1. Nb3Rh (Pm-3n), Mn substituting for Nb, 1 in 24: DFT-r2SCAN DOS near EF (about ±0.4 eV) 0.798 states/eV per atom, spin polarisation near the Fermi level 2.69 %, maximum local spin moment 3.430 μB
2. Ni1 Pd1 Sn4 (P2_1/c): DFT (LDA) DOS near EF (about ±0.4 eV) 0.377 states/eV per atom
3. Co7 Cu3 (P3m1), Ni-on-Co substitution (site 7 of 7), doped with 14.3% nickel: HISS (remark: doubtful: the cell isn't fully relaxed) DOS near EF (about ±0.4 eV) 0.312 states/eV per atom, spin polarisation near the Fermi level -28.17 %, total spin moment per cell 11.96 μB, maximum local spin moment 2.136 μB
4. Fe12 Ni1 Pd3 (Pm-3m): SOGGA DOS near EF (about ±0.4 eV) 1.036 states/eV per atom, spin polarisation near the Fermi level -59.49 %, maximum local spin moment 2.797 μB